Calculated properties

Q: What does DFT (r2SCAN) give for Li5TaO5 (C2/m, no. 12)?
A: The 5d-projected electron count per Ta site in the occupied bands is 2.4, the occupied Ta 5d band center relative to the valence band maximum is -3.52 eV, the 2p-projected electron count per O site in the occupied bands is 5.2 and the occupied O 2p band center relative to the valence band maximum is -1.86 eV.

Q: What does r2SCAN+U+rVV10 give for CsAgMoCl6 (P312, no. 149)?
A: The 5p-projected electron count per Cs site in the occupied bands is 6.0, the occupied Cs 5p band center relative to the valence band maximum is -7.19 eV, the 4d-projected electron count per Ag site in the occupied bands is 9.9, the occupied Ag 4d band center relative to the valence band maximum is -1.68 eV, the 4d-projected electron count per Mo site in the occupied bands is 4.4 and the 3p-projected electron count per Cl site in the occupied bands is 5.5.

Task: estimate the DFT (r2SCAN) result for La2MgGaN (P4/mmm, no. 123).
Answer: 5d-projected electron count per La site in the occupied bands 2.0, band center ε_5d − E_F of occupied La states -2.08 eV, 4f-projected electron count per La site in the occupied bands 0.2, band center ε_4f − E_F of occupied La states -1.81 eV, 4s-projected electron count per Ga site in the occupied bands 1.3 and band center ε_4s − E_F of occupied Ga states -5.66 eV

Q: What does r2SCAN+rVV10 give for K2SrCdI6 (R3, no. 146)?
A: The 3p-projected electron count per K site in the occupied bands is 6.0, the occupied K 3p band center relative to the valence band maximum is -12.52 eV, the 4d-projected electron count per Cd site in the occupied bands is 10, the occupied Cd 4d band center relative to the valence band maximum is -7.53 eV, the 5p-projected electron count per I site in the occupied bands is 5.7 and the occupied I 5p band center relative to the valence band maximum is -0.90 eV.

Q: What does DFT (r2SCAN) give for La2Ni2GaAl (Pm, no. 6)?
A: The 5d-projected electron count per La site in the occupied bands is 2.4, the band center ε_5d − E_F of occupied La states is -2.25 eV, the 4f-projected electron count per La site in the occupied bands is 0.2, the band center ε_4f − E_F of occupied La states is -1.41 eV, the 3d-projected electron count per Ni site in the occupied bands is 8.9 and the band center ε_3d − E_F of occupied Ni states is -1.85 eV.

Q: What does DFT (r2SCAN) give for Au2AlSn2 (Cmc21, no. 36)?
A: The 5d-projected electron count per Au site in the occupied bands is 9.6, the band center ε_5d − E_F of occupied Au states is -5.15 eV, the 3p-projected electron count per Al site in the occupied bands is 2.2, the band center ε_3p − E_F of occupied Al states is -3.54 eV, the 5s-projected electron count per Sn site in the occupied bands is 1.6 and the band center ε_5s − E_F of occupied Sn states is -7.05 eV.

Q: What does DFT (r2SCAN) give for Mg2Ag12Ga7 (P-3, no. 147)?
A: The 4d-projected electron count per Ag site in the occupied bands is 9.8, the band center ε_4d − E_F of occupied Ag states is -5.35 eV, the 4s-projected electron count per Ga site in the occupied bands is 1.4, the band center ε_4s − E_F of occupied Ga states is -6.51 eV, the 4p-projected electron count per Ga site in the occupied bands is 2.6 and the band center ε_4p − E_F of occupied Ga states is -3.44 eV.

Task: estimate the DFT (r2SCAN) result for YHfPt (Pnma).
Answer: 4d-projected electron count per Y site in the occupied bands 2.0, band center ε_4d − E_F of occupied Y states -2.11 eV, 5d-projected electron count per Hf site in the occupied bands 3.0, band center ε_5d − E_F of occupied Hf states -2.24 eV, 5d-projected electron count per Pt site in the occupied bands 8.8 and band center ε_5d − E_F of occupied Pt states -4.08 eV

Q: What does DFT (r2SCAN) give for Au8ZnGa2 (P-1)?
A: The 5d-projected electron count per Au site in the occupied bands is 9.7, the band center ε_5d − E_F of occupied Au states is -4.75 eV, the 3d-projected electron count per Zn site in the occupied bands is 10, the band center ε_3d − E_F of occupied Zn states is -7.72 eV, the 4s-projected electron count per Ga site in the occupied bands is 1.4 and the band center ε_4s − E_F of occupied Ga states is -7.04 eV.

Task: estimate the DFT (r2SCAN) result for Ca2Ag4Ga3Al (P-4m2, no. 115).
Answer: 4d-projected electron count per Ag site in the occupied bands 9.7, band center ε_4d − E_F of occupied Ag states -5.42 eV, 4s-projected electron count per Ga site in the occupied bands 1.5, band center ε_4s − E_F of occupied Ga states -6.39 eV, 4p-projected electron count per Ga site in the occupied bands 2.7 and band center ε_4p − E_F of occupied Ga states -2.50 eV

Task: estimate the r2SCAN+U result for Cu2NiTaO6 (P1, no. 1).
Answer: 3d-projected electron count per Cu site in the occupied bands 9.1, occupied Cu 3d band center relative to the valence band maximum -4.11 eV, 3d-projected electron count per Ni site in the occupied bands 8.2, occupied Ni 3d band center relative to the valence band maximum -2.78 eV, 5d-projected electron count per Ta site in the occupied bands 2.3 and occupied Ta 5d band center relative to the valence band maximum -4.43 eV

Q: What does r2SCAN+rVV10 give for C18H18ClNO (P-1, no. 2)?
A: The 2p-projected electron count per N site in the occupied bands is 3.7, the occupied N 2p band center relative to the valence band maximum is -5.98 eV, the 3p-projected electron count per Cl site in the occupied bands is 5.1 and the occupied Cl 3p band center relative to the valence band maximum is -3.42 eV.

Q: What does DFT (r2SCAN) give for Pb2TeO6 (P-31c, no. 163)?
A: The 5p-projected electron count per Te site in the occupied bands is 1.3, the occupied Te 5p band center relative to the valence band maximum is -5.57 eV, the 2p-projected electron count per O site in the occupied bands is 4.9 and the occupied O 2p band center relative to the valence band maximum is -2.86 eV.

Q: What does DFT (r2SCAN) give for Fe14ZnGe (Cmmm)?
A: The 3d-projected electron count per Fe site in the occupied bands is 6.8, the band center ε_3d − E_F of occupied Fe states is -2.47 eV, the 3d-projected electron count per Zn site in the occupied bands is 9.9, the band center ε_3d − E_F of occupied Zn states is -7.64 eV, the 4s-projected electron count per Ge site in the occupied bands is 1.5 and the band center ε_4s − E_F of occupied Ge states is -9.92 eV.

Q: What does r2SCAN+rVV10 give for Sr3BiAs (Pmmn, no. 59)?
A: The 6s-projected electron count per Bi site in the occupied bands is 1.8, the occupied Bi 6s band center relative to the valence band maximum is -9.60 eV, the 6p-projected electron count per Bi site in the occupied bands is 4.9, the occupied Bi 6p band center relative to the valence band maximum is -0.98 eV, the 4s-projected electron count per As site in the occupied bands is 1.8 and the occupied As 4s band center relative to the valence band maximum is -9.39 eV.

Q: What does r2SCAN+rVV10 give for C13H18N2O5 (P21)?
A: The 2p-projected electron count per C site in the occupied bands is 2.7, the occupied C 2p band center relative to the valence band maximum is -5.12 eV, the 1s-projected electron count per H site in the occupied bands is 0.6, the occupied H 1s band center relative to the valence band maximum is -5.31 eV, the 2p-projected electron count per O site in the occupied bands is 4.7 and the occupied O 2p band center relative to the valence band maximum is -3.19 eV.

Task: estimate the DFT (r2SCAN) result for germanium oxide (Pna21, no. 33).
Answer: 4s-projected electron count per Ge site in the occupied bands 0.5, occupied Ge 4s band center relative to the valence band maximum -7.05 eV, 4p-projected electron count per Ge site in the occupied bands 0.9, occupied Ge 4p band center relative to the valence band maximum -3.60 eV, 2p-projected electron count per O site in the occupied bands 5.0 and occupied O 2p band center relative to the valence band maximum -1.79 eV

Task: estimate the r2SCAN+rVV10 result for Ta2Se9 (P-1).
Answer: 5d-projected electron count per Ta site in the occupied bands 4.0, 4p-projected electron count per Se site in the occupied bands 4.2 and occupied Se 4p band center relative to the valence band maximum -3.65 eV

Task: estimate the r2SCAN+U result for AgMn2Cl6 (P-31m, no. 162).
Answer: 4d-projected electron count per Ag site in the occupied bands 9.7, band center ε_4d − E_F of occupied Ag states -2.63 eV, 3d-projected electron count per Mn site in the occupied bands 5.1, band center ε_3d − E_F of occupied Mn states -3.36 eV, 3p-projected electron count per Cl site in the occupied bands 5.6 and band center ε_3p − E_F of occupied Cl states -2.71 eV

Task: estimate the DFT (r2SCAN) result for V5W4Rh (P4/mmm, no. 123).
Answer: 3d-projected electron count per V site in the occupied bands 3.9, band center ε_3d − E_F of occupied V states -1.95 eV, 5d-projected electron count per W site in the occupied bands 5.1, band center ε_5d − E_F of occupied W states -2.39 eV, 4d-projected electron count per Rh site in the occupied bands 8.3 and band center ε_4d − E_F of occupied Rh states -3.64 eV

Q: What does r2SCAN+U+rVV10 give for KHgCo2Cl8 (P-1, no. 2)?
A: The 3p-projected electron count per K site in the occupied bands is 6.0, the occupied K 3p band center relative to the valence band maximum is -12.11 eV, the 5d-projected electron count per Hg site in the occupied bands is 10, the occupied Hg 5d band center relative to the valence band maximum is -5.47 eV, the 3d-projected electron count per Co site in the occupied bands is 7.1 and the occupied Co 3d band center relative to the valence band maximum is -3.49 eV.

Task: estimate the r2SCAN+U result for Rb4TlNi3F12 (Im-3m, no. 229).
Answer: 3d-projected electron count per Ni site in the occupied bands 8.1, occupied Ni 3d band center relative to the valence band maximum -3.48 eV, 2p-projected electron count per F site in the occupied bands 5.7 and occupied F 2p band center relative to the valence band maximum -4.22 eV

Task: estimate the DFT (r2SCAN) result for Y5Sc4 (P63/mcm, no. 193).
Answer: 4d-projected electron count per Y site in the occupied bands 2.2, band center ε_4d − E_F of occupied Y states -0.89 eV, 3d-projected electron count per Sc site in the occupied bands 1.7 and band center ε_3d − E_F of occupied Sc states -0.74 eV

Task: estimate the DFT (r2SCAN) result for perovskite LaErO3.
Answer: 2p-projected electron count per O site in the occupied bands 4.8 and occupied O 2p band center relative to the valence band maximum -1.30 eV